| compound | space group | system | method | remark | result |
|---|---|---|---|---|---|
| HfZr | P-6m2 | +2% biaxial strain in the (0001) plane | r²SCAN | - | computed bandgap 0.00 eV |
| tetragonal ZrBaO3 | I4/mcm, No. 140 | Ba_Zr defect | r2SCAN with HSE06 band edges | - | E(0/2−) - E_VBM 1.49 eV; E_CBM - E(0/2−) 3.21 eV |
| triclinic MgBi4O8 | P1, No. 1 | - | r²SCAN | signs depend on the cell's orientation | SHG tensor component d14 -2.53 pm/V; SHG tensor component d13 -2.39 pm/V; SHG tensor component d12 0.29 pm/V; SHG tensor component d23 0.10 pm/V |
| tetragonal PaCr2AgO8 | I-4m2, No. 119 | - | r2SCAN shifted to the HSE06 gap | - | computed absorption onset energy minus bandgap 0.38 eV; photon energy hν at the 10 per micron onset of direct absorption 3.13 eV; coefficient of direct absorption for 589 nm light 0.00 per μm; ideal PCE at 0.5 μm absorber thickness (direct transitions only) 12.3 % |
| orthorhombic AuBaAs2 | Cmcm, No. 63 | - | r2SCAN+rVV10 | - | elastic stiffness constant C11 95.5 GPa; elastic stiffness constant C12 49.8 GPa; elastic stiffness constant C13 53.8 GPa; elastic stiffness constant C22 113 GPa; elastic stiffness constant C23 41.4 GPa; elastic stiffness constant C33 116 GPa |
| orthorhombic HgLiBr3 | Cmc21, No. 36 | - | r2SCAN+rVV10 | - | mean atoms-in-molecules (AIM) charge on Li 0.91 e; mean atoms-in-molecules (AIM) charge on Hg 0.70 e; mean atoms-in-molecules (AIM) charge on Br -0.54 e |
| CoPt2 | I4/mmm | - | r²SCAN | - | Js 0.76 T; spin polarization at the Fermi level -46 % |
| orthorhombic MgSeO4 | Pnma, No. 62 | N_O defect, 4c site (0.12, 0.25, 0.79), in equilibrium with the host's decomposition products | r2SCAN with HSE06 band edges | further charges may be stable | defect formation energy at the valence band maximum (q = 0) 5.40 eV; defect formation energy at the valence band maximum (q = -1) 8.12 eV |
| tetragonal SnY2La | P4/mmm, No. 123 | - | r²SCAN | - | (ρλ)_c 20.81 10⁻¹⁶ Ω m² |
| orthorhombic La5B4N9 | Pbcm, No. 57 | - | r²SCAN | - | La phonon band center 129 cm⁻¹; B phonon band center 822 cm⁻¹; N phonon band center 516 cm⁻¹ |
| monoclinic PaLi2Cs2Te4 | C2/m, No. 12 | - | r2SCAN+rVV10 | - | net magnetization 0.00 μB/atom |
| Lu3ScO6 | R-3 | at 600 K | r²SCAN | - | lattice thermal conductivity along the a axis within a single 100 nm grain 3.9 W/(m·K); intragrain lattice thermal conductivity along b for a grain size of 100 nm 3.9 W/(m·K); κL ∥ c (within one 100 nm grain) 3.3 W/(m·K) |
| Sr2AlNbO6 | P4/mmm | +2% uniaxial strain along [001] | HSE12 | - | computed bandgap 2.32 eV |
| monoclinic TiAgTeO6 | C2/c, No. 15 | temperature: 300 K | r²SCAN | - | frequency at 50% cumulative lattice thermal conductivity 60 cm⁻¹; frequency at 90% cumulative lattice thermal conductivity 155 cm⁻¹ |
| tetragonal Ni2ErGe2 | I4/mmm, No. 139 | - | r²SCAN | - | superconducting gap Δ neglecting 4f magnetic moments 0.092 meV; London magnetic penetration depth with 4f moments neglected 48 nm; superconducting coherence length without 4f magnetic moments 790 nm; electronic specific heat coefficient γ including electron-phonon enhancement 9.9 mJ/(K² mol of formula units); sum of the spin-up and spin-down DOS at the Fermi energy 0.57 per eV per atom; Drude plasma frequency 5.0 eV |
| orthorhombic V2Si | Pnma, No. 62 | - | r²SCAN | - | V 3d partial density of states at the Fermi level per eV per V atom 0.67; Si 3p partial density of states at the Fermi level per eV per Si atom 0.086 |